First-principles data

r2SCAN+rVV10 predicts that Hf4TiSe5Te5 (P3m1) (uniaxial [1-100] strain of +1.5%) has a mean strain normal to the load axis of -0.282 %.